Q: What does mBEEF give for the sodium tin antimonide NaSnSb [R3m, no. 160]?
A: The calculated electronic band gap is 0.17 eV.

Q: What does r²SCAN+SOC give for C10H12N2O2S [P-1, no. 2]?
A: The valence-band spin-splitting energy is 0.00 meV, the k-linear spin-splitting coefficient of the valence band is 0.00 eV Å, the magnitude of the conduction-band spin splitting is 0.00 meV and the spin-splitting coefficient α_CB is 0.00 eV Å.

Task: estimate the DFT-r2SCAN result for amorphous Si59Mg21P13Ge7 oxide (remark: a learned potential made the glass).
Answer: low-frequency dielectric constant 5.06

Q: What does DFT-r2SCAN give for Nb6WRh intermetallic [Pm-3, no. 200]?
A: The cell volume per atom is 17.4 Å³ per atom.

Q: What does DFT-r2SCAN give for the zirconium cobalt silicide ZrCo5Si3 [P63/m, no. 176]?
A: The volume magnetization μ_0M is 0.18 T and the spin polarization ratio at the Fermi level is 2 %.

Task: estimate the DFT-r2SCAN result for YCoPd2Ga4 intermetallic [R-3m, no. 166].
Answer: d_NN(Co–Ga) 2.53 Å, d_NN(Pd–Ga) 2.53 Å and d_NN(Y–Ga) 2.99 Å

Task: estimate the DFT-r2SCAN result for TaNb2Ru5 intermetallic [Pbam, no. 55].
Answer: Ta 5d orbital occupancy per atom 3.7, barycentre of the filled part of the Ta 5d band referenced to the Fermi energy -3.37 eV, Nb 4d orbital occupancy per atom 4.0, barycentre of the filled part of the Nb 4d band referenced to the Fermi energy -3.19 eV, Ru 4d orbital occupancy per atom 7.3 and barycentre of the filled part of the Ru 4d band referenced to the Fermi energy -2.89 eV

Q: What does DFT-r2SCAN give for CaCuSeF [P4/nmm, no. 129]?
A: The stiffness coefficient c11 is 145 GPa, the stiffness coefficient c12 is 35.2 GPa, the stiffness coefficient c13 is 52.9 GPa, the stiffness coefficient c33 is 99.1 GPa, the stiffness coefficient c44 is 34.4 GPa and the stiffness coefficient c66 is 26.1 GPa.

Task: estimate the DFT-r2SCAN result for Sr2YMnS5 [Cmc21] (at 300 K).
Answer: 50% thermal conductivity accumulation frequency 44 1/cm and 90% thermal conductivity accumulation frequency 123 1/cm

Q: What does r²SCAN+rVV10 give for the francium platinum selenide FrPt2Se3 [R-3m, no. 166]?
A: The E_above_hull is 0.0 meV per atom, the volumetric mass density is 8.23 g/cc and the formation energy per atom including spin-orbit coupling is -0.717 eV atom⁻¹.

Task: estimate the HSE06 with r²SCAN's spin-orbit shift result for a ZrSSe/MoTe2 heterobilayer (remark: unreliable, as it has next to no gap).
Answer: calculated bandgap of MoTe2 1.37 eV and calculated bandgap of ZrSSe 1.38 eV

Q: What does DFT-HSE06 give for In-site Mg complexed with O-site C (MgIn–CO) in bixbyite indium oxide (remark: C_O–Mg_In(+3) has rearranged away from the named sites; the host may rearrange around C_O(+4))?
A: The binding energy E_b (energy released on pairing) for C_O⁴⁺ + Mg_In⁻ ⇌ (C_O-Mg_In)³⁺ is 2.26 eV.

Task: estimate the PET-OMAD-S (machine-learned potential) result for InAl4As3Sb2 [Imm2, no. 44].
Answer: Hill-averaged shear modulus G_H 29.02 GPa, polycrystalline Young's modulus (Hill) 74.29 GPa, Poisson's ratio (Voigt–Reuss–Hill average) 0.280, Vickers hardness (empirical model) 4.382 GPa, polycrystalline longitudinal sound velocity 4.667 km s⁻¹ and transverse acoustic velocity v_T in polycrystalline form 2.580 km s⁻¹

Q: What does DFT-r2SCAN give for Co8Sn intermetallic [I4/mmm, no. 139]?
A: The cell volume per atom is 11.8 Å³ per atom.

Task: estimate the DFT-r2SCAN result for Pd8GeP2 [C2/m, no. 12].
Answer: Pd 4d orbital occupancy per atom 9.2, barycentre of the filled part of the Pd 4d band referenced to the Fermi energy -3.27 eV, Ge 4s orbital occupancy per atom 1.4, barycentre of the filled part of the Ge 4s band referenced to the Fermi energy -9.58 eV, Ge 4p orbital occupancy per atom 2.8 and barycentre of the filled part of the Ge 4p band referenced to the Fermi energy -4.13 eV

Task: estimate the DFT-r2SCAN result for Ni5Pt6Sb [Immm].
Answer: volumetric mass density 15.8 g/cc

Task: estimate the DFT-HSE06 result for the nickel cobalt telluride Ni2CoTe2 [Ibam, no. 72].
Answer: calculated electronic band gap 0.00 eV

Task: estimate the r²SCAN+rVV10 result for C7H12Cl6N6O6 [C2, no. 5].
Answer: C 2p orbital occupancy per atom 1.9, normalized first moment of the occupied C 2p projected density of states about the VBM -6.31 eV, H 1s orbital occupancy per atom 0.5, normalized first moment of the occupied H 1s projected density of states about the VBM -7.39 eV, O 2p orbital occupancy per atom 4.8 and normalized first moment of the occupied O 2p projected density of states about the VBM -3.00 eV

Q: What does DFT-r2SCAN give for the yttrium rhodium fluoride YRhF6 [R-3, no. 148]?
A: The cell volume per atom is 14.7 Å³ per atom.

Task: estimate the r²SCAN+rVV10 with HSE06 band edges result for vanadium-site Si (Si_V) in alpha-vanadium pentoxide.
Answer: zero-phonon line energy E_ZPL for capture of a hole by the defect with charge -1 1.94 eV and classical barrier ΔE_b for non-radiative hole capture in the -1 charge state 0.23 eV

Q: What does DFT-r2SCAN give for BaSrEuBiO6 [P-1, no. 2]?
A: The cell volume per atom is 15.8 Å³ per atom.

Task: estimate the DFT-r2SCAN result for AmTeO5 [P-1, no. 2].
Answer: E_above_hull 17 meV per atom, crystal binding energy relative to isolated atoms 4.52 eV atom⁻¹, volumetric mass density 7.79 g/cc and formation energy per atom including spin-orbit coupling -1.888 eV atom⁻¹

Task: estimate the DFT-r2SCAN result for the copper fluoride Cu2F5 [C2/c, no. 15].
Answer: root mean square displacement (RMSD) of Cu along the crystallographic a axis at 298 K 0.082 Å, root-mean-square displacement of copper atoms along b at 298 K 0.076 Å, r.m.s. amplitude of thermal vibration of Cu along the c-axis at T = 298 K 0.071 Å, root mean square displacement (RMSD) of F along the crystallographic a axis at 298 K 0.111 Å, root-mean-square displacement of fluorine atoms along b at 298 K 0.098 Å and r.m.s. amplitude of thermal vibration of F along the c-axis at T = 298 K 0.097 Å

Q: What does r²SCAN+rVV10 give for the ruthenium molybdenum telluride RuMo2Te4 [P-1, no. 2]?
A: The calculated direct band gap is 0.20 eV and the calculated band gap with SOC is 0.00 eV.